Formula & Space group & Method & Result \\
\hline
Ta3SnS6 & P63/mcm & PBEsol & unit cell volume (20 atoms) 412.0 Å³ \\
PdSeS & P21/c & PBEsol & unit cell volume (Z = 4) 242.9 Å³ \\